Calculated properties

Compound  Space group  System  Method  Remark  Result  measured
LiAgCaPbBr₆  No. 146  -  GGA-PBEsol  doubtful  mh* (harmonic average over directions) 2.784 mₑ  -
LuInB₂O₆  No. 148  -  LDA  -  mh* (harmonic average over directions) 1.457 mₑ  -
Ag₃La₂GaO₆  No. 12  -  LDA  -  mh* (harmonic average over directions) 1.538 mₑ  -
NaBaHgBi  No. 216  +1.5% equibiaxial strain in (111)  WC  doubtful  mh* (harmonic average over directions) 0.210 mₑ  -
Al6As5Sb  C222  -  mBJ  -  mh* (harmonic average over directions) 0.295 mₑ  -
Sc₂VAsO₈  No. 82  -1% axial strain in the [001] direction  GGA-PBEsol  -  mh* (harmonic average over directions) 2.355 mₑ; energy relative to the unstrained structure 0.742 meV per atom; longitudinal stress in uniaxial tension (+) or compression (−) -1.993 GPa  -
Ba₃La₄Se₉  No. 146  -  AM05  doubtful  mh* (harmonic average over directions) 2.101 mₑ  -
LiHf₂N₃  No. 164  -  GGA-PBEsol  -  mh* (harmonic average over directions) 0.737 mₑ; polycrystalline shear modulus in the Voigt-Reuss-Hill approximation 93.63 GPa; polycrystalline Young's modulus (Hill) 232.4 GPa; C11 434.7 GPa; C12 111.8 GPa  -
21R-SiC  R3m  +2.25% shear strain between [1-100] and [11-20]  GGA-PBEsol  -  mh* (harmonic average over directions) 0.673 mₑ; energy relative to the unstrained structure 3.101 meV per atom; σ_shear 4.266 GPa  unstrained SiC (4H, P63mc): hole mass 1 m_e (300 K)
KBaHgSb  F-43m  -  LDA  -  mh* (harmonic average over directions) 0.364 mₑ  -
NaInSe2  I-42d  -  GGA-PBEsol  -  mh* (harmonic average over directions) 0.470 mₑ  -
M-type LuTaO4  C2/c  +2% biaxial strain in the (100) plane, other dimensions held  GGA-PBEsol  -  mh* (harmonic average over directions) 1.710 mₑ; energy relative to the unstrained structure 10.81 meV per atom; mean in-plane stress (negative in compression) 7.436 GPa  -
monoclinic AlNbO4  C2/m  +0.75% uniaxial strain along [010]  HSE  doubtful  mh* (harmonic average over directions) 2.873 mₑ  -
tetragonal zinc phosphide  -  P = 5 GPa  GGA-PBEsol  doubtful: the gap is so narrow that the bands may be inverted  mh* (harmonic average over directions) 0.219 mₑ  -
YScS₃  No. 12  -  HSE06+D3(BJ)  -  mh* (harmonic average over directions) 0.786 mₑ; polycrystalline shear modulus in the Voigt-Reuss-Hill approximation 24.57 GPa; polycrystalline Young's modulus (Hill) 62.45 GPa; highest zone-center phonon frequency of the computed cell 358.4 cm⁻¹; enthalpy of mixing ΔH_mix from the P3̄m1 end members Sc₂S₃ and Y₂S₃ 15.76 meV per atom; Poisson's ratio (Voigt–Reuss–Hill average) 0.271  -
InSiGe₂C₃N  No. 6  -  r²SCAN+D3(BJ)-ATM  -  mh* (harmonic average over directions) 0.511 mₑ  -
YScLu4Ta2O14  C2/m  -  GGA-PBEsol  -  mh* (harmonic average over directions) 1.692 mₑ; polycrystalline shear modulus in the Voigt-Reuss-Hill approximation 93.54 GPa; polycrystalline Young's modulus (Hill) 238.6 GPa; highest zone-center phonon frequency of the computed cell 893.6 cm⁻¹; Poisson's ratio (Voigt–Reuss–Hill average) 0.275; longitudinal sound speed in the polycrystalline material 5.903 km s⁻¹  -
Bi₂S₂Se  No. 166  -  rVV10  -  mh* (harmonic average over directions) 0.380 mₑ; polycrystalline shear modulus in the Voigt-Reuss-Hill approximation 21.89 GPa; polycrystalline Young's modulus (Hill) 55.15 GPa; C11 86.52 GPa; C12 27.48 GPa  -
Pb6Zn4Se2TeS7  Pm  -  r²SCAN  -  mh* (harmonic average over directions) 0.664 mₑ  -
double perovskite tricalcium tungstate  -  +0.5% equibiaxial strain in (100)  r²SCAN  doubtful  mh* (harmonic average over directions) 4.097 mₑ  -
BaHSI  P63mc  -  r²SCAN+D3(BJ)-ATM  doubtful  mh* (harmonic average over directions) 2.680 mₑ  -
In₂Al₂AsSb₃  No. 115  -  TM  -  mh* (harmonic average over directions) 0.111 mₑ  -
Cs₂BeO₂  No. 12  -  SG4  -  mh* (harmonic average over directions) 4.413 mₑ  -
Ba₂Sn₃PbO₆  No. 1  -  r²SCAN  -  mh* (harmonic average over directions) 0.861 mₑ; highest zone-center phonon frequency of the computed cell 615.3 cm⁻¹; enthalpy of mixing ΔH_mix from the C2/c end members BaSn₂O₃ and BaPb₂O₃ -4.461 meV per atom  -